DFT results

β-Cu2P2O7 by r2SCAN meta-GGA => conventional cell volume 242.4 Å³, number of formula units Z 2
Mn2NbZr (space group P4/mmm) by r2SCAN meta-GGA => conventional cell volume (4 atoms) 69.60 Å³
Ca2Pd7Zn10 (space group R3m) by r2SCAN meta-GGA => conventional cell volume (hexagonal axes) 910.3 Å³, number of atoms in the cell 57
Al4Ni2CoW (space group P4/mmm) by PET-OMat-S (machine-learned potential) (remark: doubtful: it relaxed to a cell whose proportions differ from the given one's by over 8%) => conventional cell volume 103.3 Å³, number of formula units Z 1
CuZrTeO6 (space group P42nm) by SevenNet-0+D3(BJ) (machine-learned potential) => conventional cell volume 214.8 Å³, number of formula units Z 2
NiTaHfSi2 (space group C2/m) by DFT (PBEsol) => conventional cell volume (20 atoms) 290.3 Å³
InZnCa4 (space group P4/mmm) by DFT (PBEsol) => conventional cell volume (6 atoms) 182.6 Å³, volume per atom 30.43 Å³
L10 PtPd by SevenNet-0 (machine-learned potential) => conventional cell volume (2 atoms) 31.12 Å³
AgMo3 (space group Pm-3n) by PET-OMat-S (machine-learned potential) => conventional cell volume (8 atoms) 128.2 Å³
Co2Mn3Ti5 (space group R-3m) by r2SCAN meta-GGA => conventional cell volume (hexagonal axes) 385.8 Å³, number of atoms in the cell 30, volume per atom 12.86 Å³
SnNaP (space group R3m) by r²SCAN+rVV10 => conventional cell volume (hexagonal axes) 230.5 Å³, number of atoms in the cell 9
SbAsSe3 (space group Pnma) by r²SCAN+rVV10 => conventional cell volume 516.4 Å³, number of atoms in the cell 20
Cd5STe4 (space group I4/mmm) by PET-OMat-S (machine-learned potential) => conventional cell volume 551.2 Å³, number of formula units Z 2, volume per atom 27.56 Å³
HgAg2Cl2F2 (space group C2/m) by r2SCAN meta-GGA => conventional cell volume (Z = 2) 280.0 Å³
PuPa2Rb3O9 (space group P-3m1) by r2SCAN meta-GGA => conventional cell volume 247.0 Å³, number of atoms in the cell 15
RhYSb (space group F-43m) by r2SCAN meta-GGA => conventional cell volume (Z = 4) 277.0 Å³